{"formula": "cubic PdSiAs", "sg": "F-43m", "xc": "r2SCAN", "unit-cell volume [Å³]": 212.4, "number of formula units Z": 4}
{"formula": "tetragonal U-Co-Zn-Al compound U4Co4ZnAl", "sg": "P4/m", "xc": "r2SCAN", "volume of the unit cell [Å³]": 171.2, "number of atoms in the cell": 10}
{"formula": "tetragonal copper niobium oxide (CuNbO4)", "sg": "I41md", "xc": "r2SCAN", "volume of the unit cell (Z = 4) [Å³]": 258.7}
{"formula": "orthorhombic Pd2GeSi", "sg": "Pmn21", "xc": "MACE-MPA-0 (machine-learned potential)", "volume of the conventional unit cell [Å³]": 124.2, "number of formula units Z": 2, "volume per atom [Å³]": 15.52}
{"formula": "trigonal hafnium titanium carbide (Hf2Ti2C)", "sg": "P-3m1", "xc": "HSE06", "conventional cell volume (Z = 1) [Å³]": 85.37}
{"formula": "Eu2RhSi3", "sg": "Pmm2", "xc": "r2SCAN", "unit cell volume [Å³]": 127.9, "number of atoms in the cell": 6}
{"formula": "Al2SbBi", "sg": "I-42d", "xc": "HSE06", "unit cell volume [Å³]": 490.1, "number of atoms in the cell": 16}
{"formula": "orthorhombic Co-Rh-Fe-Ga compound CoRhFeGa", "sg": "Pmmm", "xc": "HISS", "unit cell volume [Å³]": 51.94, "number of formula units Z": 1}
{"formula": "orthorhombic Al5SeS4", "sg": "Immm", "xc": "PBEsol", "cell volume V [Å³]": 348.0, "number of formula units Z": 2}
{"formula": "tetragonal zirconium iron bismuth telluride (Zr2FeBiTe2)", "sg": "P-4m2", "xc": "MACE-MPA-0 (machine-learned potential)", "conventional cell volume (6 atoms) [Å³]": 137.9, "volume per atom [Å³]": 22.98}
{"formula": "Mg2Zn4SSe2Te3", "sg": "Pm", "xc": "r2SCAN", "unit cell volume [Å³]": 316.0, "number of atoms in the cell": 12, "volume per atom [Å³]": 26.33}
{"formula": "hexagonal niobium phosphide (NbP)", "sg": "P63/mmc", "xc": "PBEsol", "unit cell volume (Z = 2) [Å³]": 75.45}